formula  symmetry  functional  result
Cs2B12Br12  R-3  r2SCAN+rVV10  elastic stiffness constant C11 16.8 GPa; elastic stiffness constant C12 9.5 GPa; elastic stiffness constant C13 7.4 GPa; elastic stiffness constant C33 13.8 GPa; elastic stiffness constant C44 5.5 GPa; elastic stiffness constant C14 -1.4 GPa
Mg3ZrTi2N6  C2/m, monoclinic  r2SCAN  elastic stiffness constant C11 475 GPa; elastic stiffness constant C12 107 GPa; elastic stiffness constant C13 71.6 GPa; elastic stiffness constant C22 469 GPa; elastic stiffness constant C23 70.7 GPa; elastic stiffness constant C33 412 GPa
C6H4O2N2  P-1, triclinic  r2SCAN+rVV10  elastic stiffness constant C44 9.2 GPa; elastic stiffness constant C55 11.2 GPa; elastic stiffness constant C66 5.1 GPa; elastic stiffness constant C14 2.5 GPa; elastic stiffness constant C15 -4.7 GPa; elastic stiffness constant C16 -0.8 GPa
VGe2 (vanadium digermanide)  I4/mmm, tetragonal  r2SCAN  elastic stiffness constant C11 231 GPa; elastic stiffness constant C12 125 GPa; elastic stiffness constant C13 74.8 GPa; elastic stiffness constant C33 297 GPa; elastic stiffness constant C44 153 GPa; elastic stiffness constant C66 156 GPa
Ca2MnSbO6  P-1, triclinic  r2SCAN+U  elastic stiffness constant C45 -0.7 GPa; elastic stiffness constant C46 -1.1 GPa; elastic stiffness constant C56 3.2 GPa
TmOI (thulium oxide iodide)  P4/nmm, tetragonal  r2SCAN+rVV10  elastic stiffness constant C11 153 GPa; elastic stiffness constant C12 30.8 GPa; elastic stiffness constant C13 12.6 GPa; elastic stiffness constant C33 34.4 GPa; elastic stiffness constant C44 12.7 GPa; elastic stiffness constant C66 50.1 GPa
La4C2F5  Immm  r2SCAN  elastic stiffness constant C12 54.5 GPa; elastic stiffness constant C13 30.8 GPa; elastic stiffness constant C22 111 GPa; elastic stiffness constant C23 53.7 GPa; elastic stiffness constant C33 96.8 GPa
Ba4As  Cm, monoclinic  r2SCAN+rVV10  elastic stiffness constant C46 1.3 GPa
Pb2SiO4  P-1  r2SCAN  elastic stiffness constant C11 97.3 GPa; elastic stiffness constant C12 30.0 GPa; elastic stiffness constant C13 22.8 GPa; elastic stiffness constant C22 104 GPa; elastic stiffness constant C23 20.8 GPa; elastic stiffness constant C33 123 GPa
KNaFeSi4O10  P-1, triclinic  r2SCAN+U  elastic stiffness constant C45 -2.2 GPa; elastic stiffness constant C46 -1.8 GPa; elastic stiffness constant C56 -2.2 GPa
C6H6BFO2  P21/c, monoclinic  r2SCAN+rVV10  elastic stiffness constant C11 29.8 GPa; elastic stiffness constant C12 10.1 GPa; elastic stiffness constant C13 18.3 GPa; elastic stiffness constant C22 36.1 GPa; elastic stiffness constant C23 6.8 GPa; elastic stiffness constant C33 24.5 GPa
Cu2GaSe3  Imm2, orthorhombic  r2SCAN  elastic stiffness constant C11 108 GPa; elastic stiffness constant C12 40.9 GPa; elastic stiffness constant C13 63.4 GPa; elastic stiffness constant C22 114 GPa; elastic stiffness constant C23 59.7 GPa; elastic stiffness constant C33 92.8 GPa
Ag2ZnPdF6  P21/c  r2SCAN  elastic stiffness constant C46 8.1 GPa
TiTa2Te4  C2/m, monoclinic  r2SCAN  elastic stiffness constant C11 126 GPa; elastic stiffness constant C12 35.2 GPa; elastic stiffness constant C13 31.5 GPa; elastic stiffness constant C22 123 GPa; elastic stiffness constant C23 53.1 GPa; elastic stiffness constant C33 164 GPa
C14H32Gd2O28  P-1, triclinic  r2SCAN+rVV10  elastic stiffness constant C45 0.1 GPa; elastic stiffness constant C46 1.5 GPa; elastic stiffness constant C56 -0.1 GPa
Bi2NiPdO6  P21/c, monoclinic  r2SCAN+U  elastic stiffness constant C46 0.0 GPa